## PrSi (Pnma)
r2SCAN meta-GGA results
density: 5.66 g/cm³
energy above competing phases: -38 meV/atom
states at Fermi level: 0.66 per eV per atom
expt.: density = 5.837 g/cm³ (X-ray)